Computed values

Formula; Symmetry; Method; Theoretical E_gap [eV]; experimental value
rock salt GaN; Fm3̄m; HSE06; 1.94; GaN (wurtzite, P63mc): band gap = 3.45 eV (298 K)
InGeMoO₆; P4₂nm; HSE06; 2.35; -
RbSbO₂; C2/c; DSH; 4.51; -
SrCoOSe; P63mc; r²SCAN; 1.34; -